monoclinic Y₄Ir₂In₅ (P2/m, #10)
functional: r²SCAN
unscreened Drude ħω_p: 3.96 eV
lowest bare plasma energy over all polarisations: 3.12 eV
ħω of the lowest plasmon: 12.93 eV
LSPR quality factor −ε′/ε″ (λ = 633 nm): 0.48
total solar absorptance of an opaque surface: 36 %
daylight transmission at 10 nm thickness: 32 %

tetragonal FeAl₃Si₂ (I4cm, #108)
functional: r²SCAN
plasma energy: 1.90 eV
√⟨v_F²⟩: 3.40 ×10⁵ m/s
figure of merit ρ0λ: 49.9 ×10⁻¹⁶ Ω m²
smallest intraband plasma frequency: 1.49 eV
Drude plasma energy (maximum over directions): 2.54 eV
ρλ along the most favorable axis: 28.4 ×10⁻¹⁶ Ω m²

rhombohedral Co₄CuAl₅ (R-3m, #166), +3% biaxial strain in the (0001) plane
functional: TPSS
DOS within ~0.2 eV of EF: 0.606 states/eV per atom

orthorhombic FeCoB (Pmma, #51)
functional: r2SCAN with spin–orbit coupling
magnetocrystalline anisotropy coefficient: 0.17 MJ/m³
magnetocrystalline energy: 0.015 meV per magnetic atom
anisotropy field Ba: 0.25 T
magnetic hardness parameter: 0.27
upper bound on (BH)_max: 292 kJ/m³
spin-only magnetisation: 1.71 T

hexagonal ordered CaTe₀.₅S₀.₅ (P6₃/mmc, #194)
functional: r2SCAN+rVV10
K0: 51 GPa

monoclinic Ba₂BeSiO₂N₂(100) (C2/m, #12)
functional: band alignment in G0W0 (on r2SCAN's bands)
IP (G0W0, most stable surface): 2.51 eV
surface electron affinity from one-shot GW: -2.15 eV

Sr3In2P4 (Pnnm), holes
functional: r2SCAN with spin–orbit coupling
remark: The undoped crystal's own electrons and holes change the coefficient by 10 μV/K or more up to 10¹⁸ per cm³ at 900 K, and the second set's often at heavier doping and lower temperature too. Those values hang on the gap, and on giving electrons and holes the same relaxation time. r2SCAN usually makes a gap too narrow. HSE06 gives these bands a gap of 1.33 eV
thermopower at 600 K for a doping level of 1e+18 cm⁻³: 569 μV/K
thermopower at 600 K for a doping level of 1e+19 cm⁻³: 374 μV/K
thermopower at 600 K for a doping level of 1e+20 cm⁻³: 196 μV/K
thermopower at 600 K for a doping level of 1e+21 cm⁻³: 77 μV/K

tetragonal Cs₂CoF₄ (I4/mmm, #139)
functional: r2SCAN+U
Co quadrupolar coupling magnitude: 90.6 MHz
highest ν_NQR(Co): 19.1 MHz

NbGa₃ (001) grown on Zr₅Si₃ (10-10)
functional: r2SCAN+rVV10
interface separation energy: 3.62 J m⁻²
minimum atom–atom distance between film and substrate: 2.75 angstrom
Φ(NbGa₃) − Φ(Zr₅Si₃): 1.08 eV

magnesium fluoride (110) grown on cubic lead titanate (100)
functional: r2SCAN+rVV10
interface separation energy: 0.83 J m⁻²
minimum atom–atom distance between film and substrate: 2.00 angstrom
interface dipole Δ: 0.72 eV

monoclinic Sc₂(SeO₃)(SeO₄)(TeO₃) (P2₁/c, #14), (001) facet, O termination above O, Se and Te
functional: r²SCAN
outward displacement of the outermost O atoms relative to the slab centre: -0.62 angstrom

monoclinic BiRuO₄ (P2₁/c, #14)
functional: r²SCAN
distance to the convex hull: 0.0 meV per atom
E_coh: 4.52 eV per atom
D_calc: 8.21 g/cc
heat of formation with spin-orbit effects included: -1.110 eV per atom

TbFe3(BO3)4 (R32)
functional: r2SCAN+U and HSE06
electronic dielectric constant: 3.85
ionic contribution to the dielectric constant: 11.6
refractive index: 1.96
optical anisotropy Δn: 0.080
sub-bandgap reflectance: 0.105
optical polarizability: 23.2 Å³ per formula unit

monoclinic Sr₃Au₃Ga (C2/m, #12)
functional: r²SCAN
plasma energy: 2.97 eV
√⟨v_F²⟩: 3.94 ×10⁵ m/s
figure of merit ρ0λ: 24.4 ×10⁻¹⁶ Ω m²
smallest intraband plasma frequency: 2.04 eV
Drude plasma energy (maximum over directions): 3.50 eV
ρλ along the most favorable axis: 17.5 ×10⁻¹⁶ Ω m²

Li3Fe2GaO6 (P-3m1)
functional: r2SCAN+U
mean Li Bader volume: 3.0 Å3
mean Fe Bader volume: 7.4 Å3
mean Ga Bader volume: 7.0 Å3
mean O Bader volume: 12.9 Å3

rhombohedral CaSnS₃ (R-3, #148)
functional: r²SCAN
number of electrons in occupied 5s states per Sn atom: 1.2
DOS-weighted average of E − E_VBM over occupied Sn 5s states: -7.49 eV
number of electrons in occupied 5p states per Sn atom: 1.9
number of electrons in occupied 3p states per S atom: 4.9
DOS-weighted average of E − E_VBM over occupied S 3p states: -1.55 eV